r2SCAN predicts that triclinic Pd<sub>16</sub>SbP<sub>5</sub> (P-1) has a mean Bader atomic volume of palladium of 15.4 Å3, a mean Bader atomic volume of antimony of 16.8 Å3 and a mean Bader atomic volume of phosphorus of 12.8 Å3. r2SCAN predicts that trigonal CaAu<sub>2</sub>Zn<sub>2</sub>In (P-3m1) has a Ca-3d N(E<sub>F</sub>) per eV per Ca atom of 0.38, an Au-5d N(E<sub>F</sub>) per eV per Au atom of 0.061, a Zn-3d N(E<sub>F</sub>) per eV per Zn atom of 0.007, an In-5s N(E<sub>F</sub>) per eV per In atom of 0.049 and an In-5p N(E<sub>F</sub>) per eV per In atom of 0.50. r2SCAN gives hexagonal BaAg<sub>2</sub>In<sub>9</sub> (P6/mmm) an unscreened Drude plasma frequency ħω_p of 5.60 eV, a lowest unscreened intraband plasma energy over electric-field directions of 5.28 eV, a lowest volume plasmon energy E<sub>p</sub> of 10.37 eV, a localized surface plasmon resonance quality factor −ε<sub>1</sub>/ε<sub>2</sub> at 633 nm of 1.3, a solar absorptivity of the opaque material of 20 % and a fraction of daylight transmitted by a 10-nm-thick film of 19 %. r2SCAN gives La3In2Ge (P-3m1) a volume-normalised absorption cross-section of a small spherical particle in water over 400–700 nm of 17 μm²/μm³ and a volume-normalised absorption cross-section of a small spherical particle in water over 700–1350 nm of 3.9 μm²/μm³. r2SCAN predicts that monoclinic PmO(OH) (P2<sub>1</sub>/m) has a m<sub>e</sub>* of 0.49 mₑ. r2SCAN predicts that Co4SnSb12 (Im-3) (remark: has imaginary modes) has a maximum imaginary frequency in the phonon spectrum (given as negative) of -36 cm⁻¹ and a maximum phonon wavenumber of 252 cm⁻¹. r2SCAN gives the cubic PtAlSi(110) surface (F-43m) a vacuum work function of 4.80 eV. MACE-MPA-0 (machine-learned potential) predicts that trigonal CoNi<sub>3</sub>Fe<sub>2</sub> (P3m1) has a volume of 11.4 Å^3/atom.